{"formula": "AgZnVO₄", "sg": "I4̄, No. 82", "case": "ε_biax = +1.6% in the (100) plane, all other strains zero", "xc": "HSE06 hybrid DFT", "frequency of the lowest Γ-point optical mode (negative values denote imaginary frequencies) [cm^-1]": 53.32}
{"formula": "C₁₆H₂Br₂F₁₀N₄", "sg": "P1̄, No. 2", "xc": "r2SCAN+rVV10", "size of the Br NMR quadrupolar coupling C_Q [MHz]": 595, "highest nuclear quadrupole resonance frequency of bromine [MHz]": 300}
{"formula": "K2LiGaF6", "sg": "Fm-3m", "case": "on the lattice of K2LiAlF6", "xc": "optPBE-vdW", "calculated lowest direct bandgap [eV]": 6.460}
{"formula": "V4I5Br3", "sg": "Cm", "xc": "r2SCAN+D3(BJ)", "remark": "not the ground state", "cell volume per atom [Å³/atom]": 30.1}